Task: estimate the r2SCAN+rVV10 result for trigonal Br3Fr2Rb (space group P-3m1, trigonal).
Answer: V_zz at the Fr nucleus -6.16 ×10²¹ V/m², (V_xx − V_yy)/V_zz at the Fr site 0.00, V_zz at the Rb nucleus 1.59 ×10²¹ V/m², (V_xx − V_yy)/V_zz at the Rb site 0.00, magnitude of the Rb quadrupole coupling constant 5.12 MHz and max. NQR freq. (Rb) 2.56 MHz

Q: What does r2SCAN+U give for monoclinic Rb2Ni(SeO4)2·6H2O (space group P21/c, monoclinic)?
A: The V_zz at the Rb nucleus is 2.04 ×10²¹ V/m², the (V_xx − V_yy)/V_zz at the Rb site is 0.76, the magnitude of the Rb quadrupole coupling constant is 6.60 MHz, the max. NQR freq. (Rb) is 3.60 MHz, the V_zz at the Ni nucleus is -2.91 ×10²¹ V/m² and the (V_xx − V_yy)/V_zz at the Ni site is 0.23.

Task: estimate the r2SCAN+rVV10 result for monoclinic BiSe4Y5 (space group C2/m, monoclinic).
Answer: V_zz at the Bi nucleus 2.27 ×10²¹ V/m², (V_xx − V_yy)/V_zz at the Bi site 0.19, magnitude of the Bi quadrupole coupling constant 23.2 MHz and max. NQR freq. (Bi) 3.85 MHz

Task: estimate the r2SCAN result for trigonal B2F8NaTl (space group P-3, trigonal).
Answer: V_zz at the Na nucleus -0.33 ×10²¹ V/m², (V_xx − V_yy)/V_zz at the Na site 0.00, magnitude of the Na quadrupole coupling constant 0.833 MHz, max. NQR freq. (Na) 0.416 MHz, V_zz at the Tl nucleus 0.45 ×10²¹ V/m² and (V_xx − V_yy)/V_zz at the Tl site 0.00

Q: What does r2SCAN+rVV10 give for C8H16N2O8S2 (space group P-1)?
A: The V_zz at the N nucleus is 2.54 ×10²¹ V/m², the (V_xx − V_yy)/V_zz at the N site is 0.37, the magnitude of the N quadrupole coupling constant is 1.25 MHz, the max. NQR freq. (N) is 1.06 MHz, the V_zz at the S nucleus is -23.9 ×10²¹ V/m² and the (V_xx − V_yy)/V_zz at the S site is 0.70.

Q: What does r2SCAN give for Sc2Cd2C (space group R-3m)?
A: The V_zz at the Sc nucleus is 0.23 ×10²¹ V/m², the (V_xx − V_yy)/V_zz at the Sc site is 0.00, the magnitude of the Sc quadrupole coupling constant is 1.20 MHz, the max. NQR freq. (Sc) is 0.257 MHz, the V_zz at the Cd nucleus is -8.09 ×10²¹ V/m² and the (V_xx − V_yy)/V_zz at the Cd site is 0.00.

Task: estimate the r2SCAN result for orthorhombic C4CrTa2Y (space group Cmcm, orthorhombic).
Answer: V_zz at the Cr nucleus 3.67 ×10²¹ V/m², (V_xx − V_yy)/V_zz at the Cr site 0.58, magnitude of the Cr quadrupole coupling constant 13.3 MHz and max. NQR freq. (Cr) 7.03 MHz

Task: estimate the r2SCAN+rVV10 result for Y5GaBi2 (space group Pnma).
Answer: V_zz at the Ga nucleus 3.56 ×10²¹ V/m², (V_xx − V_yy)/V_zz at the Ga site 0.08, magnitude of the Ga quadrupole coupling constant 14.7 MHz, max. NQR freq. (Ga) 7.36 MHz, V_zz at the Bi nucleus 11.6 ×10²¹ V/m² and (V_xx − V_yy)/V_zz at the Bi site 0.66

Task: estimate the r2SCAN+rVV10 result for Ba2InSe4 (space group P21/m).
Answer: V_zz at the In nucleus 11.2 ×10²¹ V/m², (V_xx − V_yy)/V_zz at the In site 0.35, magnitude of the In quadrupole coupling constant 210 MHz and max. NQR freq. (In) 34.6 MHz

Q: What does r2SCAN give for trigonal PbGe4O9 (lead tetragermanate) (space group P321, trigonal)?
A: The V_zz at the Pb nucleus is 17.4 ×10²¹ V/m² and the (V_xx − V_yy)/V_zz at the Pb site is 0.77.

Q: What does r2SCAN give for monoclinic Ca2GeO4 (dicalcium germanate) (space group P21/c, monoclinic)?
A: The V_zz at the Ge nucleus is 4.37 ×10²¹ V/m², the (V_xx − V_yy)/V_zz at the Ge site is 0.61, the magnitude of the Ge quadrupole coupling constant is 20.7 MHz and the max. NQR freq. (Ge) is 3.34 MHz.

Q: What does r2SCAN give for tetragonal CCo6Ge2 (space group P4/mmm, tetragonal)?
A: The V_zz at the Ge nucleus is -0.75 ×10²¹ V/m², the (V_xx − V_yy)/V_zz at the Ge site is 0.00, the magnitude of the Ge quadrupole coupling constant is 3.57 MHz, the max. NQR freq. (Ge) is 0.595 MHz, the V_zz at the C nucleus is 0.37 ×10²¹ V/m² and the (V_xx − V_yy)/V_zz at the C site is 0.00.

Q: What does r2SCAN give for monoclinic AgCuGeSe3 (space group Cc, monoclinic)?
A: The V_zz at the Ge nucleus is -6.94 ×10²¹ V/m², the (V_xx − V_yy)/V_zz at the Ge site is 0.79, the magnitude of the Ge quadrupole coupling constant is 32.9 MHz and the max. NQR freq. (Ge) is 5.20 MHz.

Task: estimate the r2SCAN+rVV10 result for trigonal As2K2S6Sn (space group P-3, trigonal).
Answer: V_zz at the As nucleus -20.2 ×10²¹ V/m², (V_xx − V_yy)/V_zz at the As site 0.00, magnitude of the As quadrupole coupling constant 152 MHz, max. NQR freq. (As) 75.8 MHz, V_zz at the S nucleus 14.8 ×10²¹ V/m² and (V_xx − V_yy)/V_zz at the S site 0.99

Q: What does r2SCAN give for hexagonal In3La3Pt2Rh (space group P-62m, hexagonal)?
A: The V_zz at the In nucleus is 3.68 ×10²¹ V/m², the (V_xx − V_yy)/V_zz at the In site is 0.95, the magnitude of the In quadrupole coupling constant is 68.7 MHz and the max. NQR freq. (In) is 10.6 MHz.

Q: What does r2SCAN+U give for tetragonal Ni2O5Tl2 (space group P4/mmm, tetragonal)?
A: The V_zz at the Ni nucleus is 4.05 ×10²¹ V/m², the (V_xx − V_yy)/V_zz at the Ni site is 0.00, the magnitude of the Ni quadrupole coupling constant is 15.9 MHz and the max. NQR freq. (Ni) is 7.93 MHz.

Q: What does r2SCAN give for orthorhombic AgLa3Sn2 (space group Pnma, orthorhombic)?
A: The V_zz at the Ag nucleus is 13.7 ×10²¹ V/m² and the (V_xx − V_yy)/V_zz at the Ag site is 0.01.

Task: estimate the r2SCAN+U result for monoclinic AgCoO8S2 (space group C2/m, monoclinic).
Answer: V_zz at the Ag nucleus 11.4 ×10²¹ V/m², (V_xx − V_yy)/V_zz at the Ag site 0.40, V_zz at the Co nucleus 9.74 ×10²¹ V/m², (V_xx − V_yy)/V_zz at the Co site 0.31, magnitude of the Co quadrupole coupling constant 98.9 MHz and max. NQR freq. (Co) 21.0 MHz

Q: What does r2SCAN give for LaWN3 (space group Amm2)?
A: The V_zz at the W nucleus is 28.0 ×10²¹ V/m² and the (V_xx − V_yy)/V_zz at the W site is 0.00.

Task: estimate the r2SCAN result for rhombohedral O8Pt4Rb (space group R-3m, rhombohedral).
Answer: V_zz at the Rb nucleus -3.36 ×10²¹ V/m², (V_xx − V_yy)/V_zz at the Rb site 0.00, magnitude of the Rb quadrupole coupling constant 10.8 MHz and max. NQR freq. (Rb) 5.42 MHz

Q: What does r2SCAN+rVV10 give for monoclinic C14H18Cl4MoN2 (space group C2/m, monoclinic)?
A: The V_zz at the N nucleus is -4.69 ×10²¹ V/m², the (V_xx − V_yy)/V_zz at the N site is 0.11, the magnitude of the N quadrupole coupling constant is 2.32 MHz, the max. NQR freq. (N) is 1.80 MHz, the V_zz at the Mo nucleus is -16.5 ×10²¹ V/m² and the (V_xx − V_yy)/V_zz at the Mo site is 0.03.

Task: estimate the r2SCAN result for orthorhombic ScSi2 (scandium disilicide) (space group Cmcm, orthorhombic).
Answer: V_zz at the Sc nucleus -0.49 ×10²¹ V/m², (V_xx − V_yy)/V_zz at the Sc site 0.07, magnitude of the Sc quadrupole coupling constant 2.58 MHz and max. NQR freq. (Sc) 0.553 MHz

Q: What does r2SCAN+rVV10 give for rhombohedral GeP3Te3Y8 (space group R-3m, rhombohedral)?
A: The V_zz at the Ge nucleus is 1.34 ×10²¹ V/m², the (V_xx − V_yy)/V_zz at the Ge site is 0.00, the magnitude of the Ge quadrupole coupling constant is 6.33 MHz, the max. NQR freq. (Ge) is 1.05 MHz, the V_zz at the P nucleus is 0.69 ×10²¹ V/m² and the (V_xx − V_yy)/V_zz at the P site is 0.55.

Task: estimate the r2SCAN+rVV10 result for monoclinic Bi2ErSe6Tl3 (space group C2/m, monoclinic).
Answer: V_zz at the Bi nucleus -3.11 ×10²¹ V/m², (V_xx − V_yy)/V_zz at the Bi site 0.03, magnitude of the Bi quadrupole coupling constant 31.7 MHz and max. NQR freq. (Bi) 5.28 MHz